DFT results

Na3OPS3 in No. 36, calculated at 300 K by r²SCAN → cubic forces at classical thermal displacements percent of harmonic 19
HfSnO4 in I-4m2, at 300 K by r²SCAN → cubic forces at classical thermal displacements percent of harmonic 13, four phonon percent of heat carrying phonons scattering 5, tunnelling percent of conductivity 1
InNi2O6Sb in No. 146, calculated at 600 K by r2SCAN+U → cubic forces at classical thermal displacements percent of harmonic 20, four phonon percent of heat carrying phonons scattering 7, tunnelling percent of conductivity 7
Ba6F34Mg11 in No. 2, calculated at 300 K by r²SCAN → cubic forces at classical thermal displacements percent of harmonic 18, four phonon percent of heat carrying phonons scattering 9, tunnelling percent of conductivity 40
Ba3Sr2CaO6 in C2/m, at 300 K by r²SCAN → cubic forces at classical thermal displacements percent of harmonic 17, four phonon percent of heat carrying phonons scattering 12, tunnelling percent of conductivity 19
O4SnTi in No. 119, calculated at 600 K by r²SCAN → cubic forces at classical thermal displacements percent of harmonic 19, four phonon percent of heat carrying phonons scattering 16, tunnelling percent of conductivity 16
Ba5(PO4)3Br in P63/m, at 300 K by r²SCAN → cubic forces at classical thermal displacements percent of harmonic 15, four phonon percent of heat carrying phonons scattering 14, tunnelling percent of conductivity 31
Ca3Si2Sr in No. 26, calculated at 300 K by r²SCAN → cubic forces at classical thermal displacements percent of harmonic 17, four phonon percent of heat carrying phonons scattering 9, tunnelling percent of conductivity 13
AlAsSZn in No. 160, calculated at 300 K by r²SCAN → cubic forces at classical thermal displacements percent of harmonic 17, four phonon percent of heat carrying phonons scattering 11, tunnelling percent of conductivity 1